At the DFT (r2SCAN) level, Rb2Al2SnSi (P4mm) shows a minimum Al–Si interatomic distance of 2.64 angstrom, a minimum Al–Sn interatomic distance of 2.80 angstrom, a minimum Rb–Si interatomic distance of 3.50 angstrom and a minimum Rb–Sn interatomic distance of 3.52 angstrom.
At the r2SCAN+U level, K2CuUCl8 (P2/m) shows an occupied U 5f band center relative to the valence band maximum of -2.55 eV, a 3p orbital population per Cl atom (occupied states) of 5.4 and an occupied Cl 3p band center relative to the valence band maximum of -3.16 eV.
At the DFT (r2SCAN) level, Mg2Pd6Ag (P4_2/mnm) shows an imaginary dielectric function ε2 (interband only) at 3 eV of 10 and an imaginary dielectric function ε2 (interband only) at 5 eV of 5.0.
According to DFT (r2SCAN), D03 Cu3Sn has a 3d orbital population per Cu atom (occupied states) of 9.8, a centre of gravity of the occupied Cu 3d states with respect to the Fermi energy of -3.54 eV, a 5s orbital population per Sn atom (occupied states) of 1.5, a centre of gravity of the occupied Sn 5s states with respect to the Fermi energy of -8.57 eV, a 5p orbital population per Sn atom (occupied states) of 3.5 and a centre of gravity of the occupied Sn 5p states with respect to the Fermi energy of -4.23 eV.
At the r2SCAN+rVV10 level, trigonal CaO2H2 (0001) on a monoclinic V2O5 (001) substrate shows a work of separation W_sep of 0.259 J/m², a minimum interfacial distance of 2.36 angstrom and a dipole-induced potential shift at the interface of -2.24 eV.
At the DFT (r2SCAN) level, Hf2NbFe8Al (R3m) shows a magnetic moment at the Nb site of -0.84 μB and a magnetic moment at the Al site of -0.12 μB.
According to DFT (r2SCAN), SrCu3Zn (Imma) has an unscreened Drude plasma frequency ħω_p of 4.42 eV, a smallest principal Drude plasma energy ħω_p of 3.68 eV, a lowest plasmon frequency of 9.65 eV, a negative of the ratio of the real to the imaginary part of the permittivity at 633 nm of 0.66, a solar absorptance αs (opaque) of 30 % and a visible light transmission (VLT) through a 10 nm film of 35 %.
According to r2SCAN+rVV10 with HSE06 band edges, the orthorhombic FeP2 (010)/monoclinic ZnSiO3 (110) heterointerface has a valence band discontinuity ΔEv (positive if higher in FeP2) of 2.45 eV and a conduction band discontinuity ΔEc (positive if higher in FeP2) of -1.49 eV.
At the DFT (r2SCAN) level, Sc4HfZn5 (P4/mmm) shows a bulk modulus B of 90 GPa.
According to DFT (r2SCAN), NZP-type CsHf2(PO4)3 has a bulk modulus B of 119 GPa.
At the DFT (r2SCAN) level, the (011) facet of pucherite (bismuth vanadate) (terminated by BiO (out of BiVO2) over O, VO (out of BiVO2) and O, from the bulk band edges) shows a surface IP of 6.76 eV.
According to DD-r2SCANH, SrBi2O6 (P-31m) has a theoretical Eg of 3.49 eV. In the lab, it shows an optical gap of 2.0 eV (diffuse reflectance).